* Sr$_2$MgReO$_6$ (C2/m, monoclinic): HSE06 calculated band gap E$_g$ 0.94 eV
* Cs2AuH (Cmcm): r2SCAN+rVV10 energy above the convex hull 27 meV atom⁻¹, cohesive energy per atom 2.21 eV per atom, density 5.35 g/cm³, ΔE$_f$ with SOC -0.263 eV per atom
* MnSn$_2$O$_6$ (P4$_2$/mnm, tetragonal): r2SCAN+U electron effective mass m* 0.70 m_0
* Y$_3$Ir$_2$AuZn$_3$ (P$\bar{6}$2m, hexagonal): r²SCAN bandwidth of hyperbolic dispersion 0.00 eV, mean imaginary dielectric constant ε₂ due to interband transitions at wavelengths of 800 to 2500 nm 48
* haydeeite (Cu$_3$Mg(OH)$_6$Cl$_2$): BEEF-vdW magnetic moment 0.17 μ_B/atom
* Ti$_3$Fe$_8$Ge (R3m, rhombohedral): r²SCAN average net Bader charge per Ti atom 1.30 e, average net Bader charge per Fe atom -0.43 e, average net Bader charge per Ge atom -0.50 e
* SnWSe$_5$ (P1, triclinic): r2SCAN+rVV10 magnetic moment 0.00 μ_B/atom
* In3Au4Sb3Bi2 (Cm), neutral Sb-on-In antisite (site 1 of 3), 36-atom cell: r²SCAN DOS within ~0.4 eV of E$_F$ 0.363 states/eV per atom